When hexagonal CaLa$_2$Cu$_6$ (No. 191) is calculated with r²SCAN, the E_above_hull is 19 meV atom⁻¹, the atomisation energy per atom is 3.85 eV per atom, the N(E$_F$) is 0.60 per eV per atom, the unenhanced Sommerfeld coefficient γ is 12.60 mJ/(mol K²) and the density is 6.36 g/cm3. When hexagonal Ca$_3$Sn (No. 176) is calculated with r²SCAN, the E_above_hull is 48 meV atom⁻¹, the atomisation energy per atom is 2.90 eV per atom, the N(E$_F$) is 0.30 per eV per atom, the unenhanced Sommerfeld coefficient γ is 2.80 mJ/(mol K²), the density is 3.13 g/cm3 and the formation energy per atom including spin-orbit coupling is -0.527 eV per atom. We ran r²SCAN on cubic Sr$_6$Ga$_2$N (No. 225) and found that its E_above_hull is 58 meV atom⁻¹, its atomisation energy per atom is 2.76 eV per atom, its N(E$_F$) is 0.56 per eV per atom, its unenhanced Sommerfeld coefficient γ is 11.79 mJ/(mol K²) and its density is 3.83 g/cm3. We ran r2SCAN+rVV10 on monoclinic YSbS$_3$ (No. 11) and found that its vibrational entropy at 50 K is 16.5 J/(mol K), its vibrational entropy at 100 K is 52.0 J/(mol K), its vibrational entropy at 200 K is 115.0 J/(mol K), its vibrational entropy at 298 K is 159.5 J/(mol K), its vibrational entropy at 600 K is 243.0 J/(mol K) and its vibrational entropy at 1000 K is 306.0 J/(mol K). When TiNiPt3 (C2/m) is calculated with r²SCAN, the E_above_hull is 74 meV atom⁻¹, the atomisation energy per atom is 5.94 eV per atom, the N(E$_F$) is 0.75 per eV per atom, the unenhanced Sommerfeld coefficient γ is 8.80 mJ/(mol K²), the density is 16.04 g/cm3 and the formation energy per atom including spin-orbit coupling is -0.648 eV per atom. We ran r²SCAN on tetragonal Ti$_2$Pt$_2$Cu$_2$InAl (No. 115) and found that its E_above_hull is 6 meV atom⁻¹, its atomisation energy per atom is 4.97 eV per atom, its N(E$_F$) is 0.42 per eV per atom, its unenhanced Sommerfeld coefficient γ is 7.84 mJ/(mol K²), its density is 10.41 g/cm3 and its formation energy per atom including spin-orbit coupling is -0.654 eV per atom. We ran PBEsol+DMFT on tetragonal Ni$_9$ZnGa$_2$ (No. 123) and found that its γ$_{el}$ is 81.23 mJ/(mol K²). We ran r2SCAN+rVV10 on amorphous Ge$_{34}$Si$_{35}$Te$_{31}$ (remark: a learned potential made the glass) and found that its vibrational entropy S$_{vib}$ at 300 K is 4.17 k_B per atom and its energy of zero-point motion is 36.3 meV atom⁻¹.